Calculated properties

VTiLa2N5 (Cmc2_1) by r²SCAN shifted to the HSE06 gap -> calculated optical absorption onset relative to E_g 0.34 eV, energy at which direct absorption first reaches 10 per micrometre 2.86 eV, direct-transition absorption coefficient α(589 nm) 1.3 per μm, η_max of an ideal 0.5 μm thick solar cell (direct transitions only) 21.2 %
MgCdTe2 (P3m1) by HSE06 with spin–orbit coupling -> intrinsic S_aa(900 K) -614 μV/K, Seebeck coefficient S_c of the undoped material at 900 K -172 μV/K
WCaSr2O6 (P2_1/c) by PBE -> E_f -2.81 eV atom⁻¹
VO (Cmcm) by r²SCAN+DMFT at 600 K -> proportion of states on the magnetic ions at the poorer edge of the DMFT band gap, defined as 0 if the gap is absent or set by a broad band 92 %
Li2NaAsO4 (Pmn2_1), conduction electrons by HSE06 with spin–orbit coupling -> thermoelectric power at 900 K and a carrier density of 1e+18 cm⁻³ -552 μV/K, thermoelectric power at 900 K and a carrier density of 1e+19 cm⁻³ -355 μV/K, thermoelectric power at 900 K and a carrier density of 1e+20 cm⁻³ -170 μV/K
SnAu2MgLi4 (P-4m2) by r2SCAN -> density of states at the Fermi level with spin-orbit coupling 0.28 per eV per atom
Rh2UO6 (P42/mnm), at 600 K by r2SCAN -> phonon frequency below which 50% of the heat is carried for a grain size of 100 nm 89 cm⁻¹, phonon frequency below which 90% of the heat is carried for a grain size of 100 nm 233 cm⁻¹
C17H12ClNO (P-1) by r²SCAN+rVV10 -> E_f -0.08 eV atom⁻¹
SnO (Cmce) by r²SCAN+rVV10 -> E_hull 191 meV per atom, cohesive energy (E_coh) 4.43 eV atom⁻¹, crystal density 6.33 g/cm^3, formation enthalpy with spin-orbit coupling -1.262 eV atom⁻¹; vs measured: SnO (P4/nmm): cohesive energy = 4.3 eV per atom (heat of atomization of crystalline solid), density = 6.45 g/cm³ (given as specific gravity), formation enthalpy = -68.4 kcal/mol (single crystal, 298 K)
AcMn3Cr4O12 (Im-3) by HSE06 -> calculated band-gap energy 3.35 eV
Sc2Fe2Ga2C (C2/m) by r2SCAN -> stiffness matrix element C44 101 GPa, stiffness matrix element C55 62.1 GPa, stiffness matrix element C66 66.7 GPa, stiffness matrix element C15 11.6 GPa, stiffness matrix element C25 -2.0 GPa, stiffness matrix element C35 2.4 GPa
AlV7 (Cmmm) by r²SCAN with spin–orbit coupling -> spin magnetization 0.10 T
V3In2Sn5 (C2/m) by r2SCAN -> crystal density 7.29 g/cm^3, signed distance to the hull of all other phases (positive above) 45 meV per atom, cohesive energy (E_coh) 3.55 eV atom⁻¹, N(E_F) 0.36 per eV per atom
CuNi3Sr2Si2 (P3m1) by r2SCAN -> (1/ρ)(dρ/dT) at 300 K 0.37 % per K, specific electrical resistance at 77 K 1.5 uOhm cm, resistivity of a 8 nm nanowire along the most favorable of the three axes at 300 K 13 uOhm cm, 300 K current-weighted mean free path of conduction electrons 12 nm, transport relaxation time τ_tr (Drude model, 300 K) 17 fs, electronic contribution to the thermal conductivity at 300 K (Wiedemann–Franz law) 68 W m-1 K-1
ordered Hf0.5Zr0.5Rh (Cmcm) by r2SCAN -> V_zz(Hf) 7.06 ×10²¹ V/m², η_Q(Hf) 0.28, magnitude of e²qQ/h at the Hf site 575 MHz, max. NQR freq. (Hf) 122 MHz, V_zz(Zr) 1.92 ×10²¹ V/m², η_Q(Zr) 0.79
CrCu2Tl2Se4 (C2/m) by r2SCAN -> density of states at the Fermi level with spin-orbit coupling 0.36 per eV per atom
MoWSr2O6 (P2_1/c) by r²SCAN+U -> V_zz(Mo) 2.59 ×10²¹ V/m², η_Q(Mo) 0.29, magnitude of e²qQ/h at the Mo site 1.38 MHz, max. NQR freq. (Mo) 0.406 MHz
zinc-blende InAs (F-43m), Mg_i defect, optimal growth conditions for forming the defect by r²SCAN+rVV10 with HSE06 band edges (remark: further charges may be stable) -> formation energy (charge +2, Fermi level at VBM) -0.04 eV, formation energy (charge +1, Fermi level at VBM) 0.37 eV, formation energy (charge 0, Fermi level at VBM) 0.80 eV
AlPO4 (P4_2/mmc) by r2SCAN -> crystal density 1.93 g/cm^3, signed distance to the hull of all other phases (positive above) 318 meV per atom, cohesive energy (E_coh) 5.60 eV atom⁻¹; vs measured: AlPO4 (berlinite, P3121): density = 2.65 g/cm³
Al0.8125Ga0.1875N/Al0.1875Ga0.8125N heterojunction, pseudomorphic on AlN(0001) by HSE06 with spin–orbit coupling -> band offset CBM(Al0.1875Ga0.8125N) − CBM(Al0.8125Ga0.1875N) -0.840 eV, calculated band gap E_g of Al0.8125Ga0.1875N 5.18 eV, calculated band gap E_g of Al0.1875Ga0.8125N 3.69 eV
AlCo2Sb (I4/mmm) by r2SCAN -> net magnetization 0.00 μ_B/atom
Sc2MnNiO6 (P2_1/c) by Boltzmann equation in r²SCAN+U -> κ_C/(κ_P + κ_C) at T = 300 K (r2SCAN+U phonon BTE) 15.01 %, mean phonon Γ/ω (r2SCAN+U, 300 K) 2.5 %
Mo2VB2 (Cmmm) by r2SCAN -> V_zz(V) -0.71 ×10²¹ V/m², η_Q(V) 0.41, magnitude of e²qQ/h at the V site 0.888 MHz, max. NQR freq. (V) 0.187 MHz, V_zz(Mo) 1.54 ×10²¹ V/m², η_Q(Mo) 0.31
CaAlO(BO3) (Ccc2), holes by r²SCAN with spin–orbit coupling (remark: The holes are so heavy that they may hop rather than move in bands, which the calculation assumes) -> thermoelectric power at 900 K and a carrier density of 1e+18 cm⁻³ 874 μV/K, thermoelectric power at 900 K and a carrier density of 1e+19 cm⁻³ 675 μV/K, thermoelectric power at 900 K and a carrier density of 1e+20 cm⁻³ 477 μV/K, thermoelectric power at 900 K and a carrier density of 1e+21 cm⁻³ 282 μV/K
NdLiGeO4 (Pbcn) by r2SCAN -> F_vib(50 K) 69 meV per atom, F_vib(100 K) 68 meV per atom, F_vib(200 K) 60 meV per atom, F_vib(298 K) 44 meV per atom, F_vib(600 K) -39 meV per atom, F_vib(1000 K) -204 meV per atom
Ba2AgAuSb2 (Pc), +0.5% uniaxial strain along [100] by PBEsol -> V/N 30.5 Å3/atom
BaCa2Ag2Sn2 (R-3m) by PBEsol with spin–orbit coupling -> resistivity at 300 K with current parallel to a 59 uOhm cm, c-axis resistivity at 300 K 61 uOhm cm
ordered Sr0.5Ca1.5Ge (Pmc2_1), 600 K by r2SCAN -> size of cubic forces relative to harmonic forces in per cent for classical thermal motion 24, four-phonon share of heat-carrying phonon scattering in per cent 18, tunnelling contribution as a percentage of thermal conductivity 33
AlGeH3CO3 (R-3) by r²SCAN+D4 -> compression modulus 36 GPa
Sn3SeTe2 (Immm), on the lattice of Pb3SeTe2 by r2SCAN -> average nearest-neighbor distance ⟨d_NN⟩ 3.165 Å, mean Sn-site bond distance (CN = 6) 3.211 Å
MoCaO4 (I4_1/amd), 300 K by r2SCAN -> median heat-carrier MFP 11 nm, median velocity of the phonons responsible for heat conduction 2.7 km s⁻¹, τ_median of heat-conducting phonons 3.5 ps
BaNi2Al9 (P6/mmm), Fe substituting for Al (2-fold site), 1 in 18 by MACE-MPA-0 (machine-learned potential) -> substitution energy E_sub 0.70 eV